DFT results

formula  functional  result
Hf3Al3C5(0001)/PtSb(10-10) interface  r²SCAN+rVV10  ideal work of separation (W_sep) 2.28 J/m²; closest atomic contact across the interface 2.49 angstrom; work function difference (Hf3Al3C5 minus PtSb) -0.955 eV
SiO2(001) [I-42d]/SnO2(100) interface  r²SCAN+rVV10  ideal work of separation (W_sep) 1.33 J/m²; closest atomic contact across the interface 1.67 angstrom; interface dipole Δ -0.0489 eV